Computed values

## HfNb3Ru4 (Pmmm)
DFT-r2SCAN results
avg. Bader vol. (Hf): 12.3 Å3
avg. Bader vol. (Nb): 13.5 Å3
avg. Bader vol. (Ru): 18.9 Å3